First-principles data

## Y6InS4 [Cmcm]
r2SCAN meta-GGA results
Y 4d PDOS at EF (states/eV/Y atom): 0.66
In 5s PDOS at EF (states/eV/In atom): 0.016
In 5p PDOS at EF (states/eV/In atom): 0.23
S 3p PDOS at EF (states/eV/S atom): 0.049

## CuHg2InS4 [Pmn21]
r2SCAN meta-GGA results
density: 6.26 g/cm3
E_compound − E_competing phases: 16 meV per atom
E_coh per atom: 2.79 eV/atom

## monoclinic InNbO4, Ti_Nb center
r2SCAN with HSE06 band edges results
remark: further charges may be stable
(+3/+1) charge transition level above the VBM: 0.79 eV
(+3/+1) charge transition level below the CBM: 4.02 eV

## Ba2AgAu6Sn [C2/m]
r2SCAN meta-GGA results
shortest Au–Sn bond length: 2.75 Å
shortest Ag–Au bond length: 2.76 Å
shortest Ba–Au bond length: 3.38 Å

## Pd2CuAu6 [C2/m]
r2SCAN meta-GGA results
unscreened intraband plasma energy: 6.57 eV
lowest principal unscreened plasma frequency: 6.27 eV
plasmonic quality factor −ε1/ε2 at 633 nm: 0.76
solar absorptance of an opaque sample: 29 %
luminous transmittance of a 10 nm thick film: 32 %
hyperbolic spectral bandwidth Δ(ħω): 0.00 eV

## Ca2Pd2CoNiP4 [C222]
r2SCAN+rVV10 results
DOS near EF (about ±0.2 eV): 0.456 states/eV per atom
spin polarisation near the Fermi level: -20.40 %
highest spin magnetic moment among all atomic sites: 1.393 μB

## amorphous aluminum boron oxide (B/(Al+B) = 0.21)
r2SCAN+rVV10 results
remark: a learned potential made the glass
harmonic phonon specific heat at 100 K: 0.225 J g⁻¹ K⁻¹
harmonic phonon specific heat at 150 K: 0.400 J g⁻¹ K⁻¹
harmonic phonon specific heat at 200 K: 0.558 J g⁻¹ K⁻¹
harmonic phonon specific heat at 250 K: 0.691 J g⁻¹ K⁻¹
harmonic phonon specific heat at 300 K: 0.799 J g⁻¹ K⁻¹
harmonic phonon specific heat at 400 K: 0.953 J g⁻¹ K⁻¹

## a-Si0.5P0.22B0.17Zr0.11Ox
r2SCAN+rVV10 results
remark: a learned potential made the glass
density: 2.590 g/cm3
Young's modulus of elasticity: 59.173 GPa
average coordination number of the cations: 4.056
average bond distance: 1.638 Å
formation energy per atom: -2.812 eV/atom